formula; experiment; method; absolute entropy at 298.15 K [J/(mol K)]
alpha-lithium aluminate (LiAlO2); LiAlO2 (phase not stated): standard entropy = 53.3 J/(mol K) (298 K); PBEsol; 46.20